Calculated properties

AgMn6GeN2 in P4/mmm, no. 123 was studied in r2SCAN, where its total spin moment equals 0.02 μB per formula unit.

BiNdO2Cl2 in P4/nmm, no. 129 was studied in r2SCAN+rVV10 (remark: 4f moments left out), where its total spin moment equals 0.00 μB per formula unit.

Within r2SCAN+rVV10, Sn2MgBaSe6 in C2/c, no. 15 is found to have a total magnetic moment per formula unit of 0.00 μB.

Co4MoTi3 in R-3m, no. 166 was studied in HSE06 (remark: doubtful; another spin order may be lower), where its total spin moment equals 5.71 μB per formula unit.

Within HSE06, K4Li8Bi3Sb in Pm-3m is found to have a net moment per formula unit of 0.00 μB.

BiCaI in P4/nmm, no. 129 was studied in rev-vdW-DF2, where its net moment per formula unit equals 0.00 μB.

Within HSE06, Ti3ZrBa4O12 in I4mm, no. 107 is found to have a magnetic moment of 0.00 μB per formula unit.

Within PBEsol, cubic perovskite MnTlF3 is found to have a total magnetic moment per formula unit of 0.00 μ_B.

Ga2InOs in P42nm, no. 102 was studied in r2SCAN+rVV10, where its magnetic moment equals 0.00 μB/formula unit.

Within PBEsol, Co2SiO4 in Fd-3m is found to have a magnetic moment of 6.00 μB/formula unit.

Within HSE06, Mo2ZrO8 in C2/c, no. 15 is found to have a total magnetic moment of 0.00 μB/formula unit.

Within r2SCAN, Y4TaN5 in I4/m is found to have a total spin moment of 0.00 μB per formula unit.

LiCo2CrS4 in R-3m was studied in r2SCAN, where its total magnetic moment per formula unit equals 0.00 μB.

Within PBEsol, MnSrSi in P4/nmm, no. 129 (remark: other calculations of this phase find no net moment) is found to have a total magnetic moment of 1.95 μB per formula unit.

Ag2Nb in Cmme, no. 67 was studied in r2SCAN, where its total magnetic moment per formula unit equals 0.00 μB.

CoB4O7 in Cmcm was studied in r2SCAN+U, where its total magnetic moment equals 0.00 μB per formula unit.

CuNi2 in P-3m1, no. 164 was studied in PBE, where its net magnetic moment equals 0.01 μB per formula unit.

YSr2S3 in C2/m, no. 12 was studied in r2SCAN+rVV10, where its total spin moment equals 0.00 μB per formula unit.

Within r2SCAN+rVV10, Ti2CBi in C2/m, no. 12 (remark: the magnetic order is undecided) is found to have a total spin moment per formula unit of 0.07 μB.

Within PBEsol, BiEu2Sb2 in Immm, no. 71 (remark: another spin order may be lower) is found to have a magnetic moment of 13.62 μB per formula unit.

Co3RhFe4 in P4/mmm, no. 123 was studied in PBE, where its total magnetic moment per formula unit equals 17.67 μB.

CrCuO2 in C2/m, no. 12 was studied in HSE06, where its net magnetic moment equals 0.00 μB/formula unit.

InMn2AgTe4 in I-42m, no. 121 was studied in r2SCAN+SOC, where its total magnetic moment equals 0.00 μB per formula unit.

Fe5TlO8 in C2/m, no. 12 was studied in r2SCAN (remark: another spin order may be lower), where its magnetic moment equals 4.84 μB per formula unit.